Simulation summary

r²SCAN predicts that hexagonal Cs2Mo3O12Se (space group P63, #173) has a bulk modulus of 44 GPa.
r²SCAN predicts that monoclinic AgSr2Si2 (space group C2/m, #12) has a bulk modulus of 45 GPa.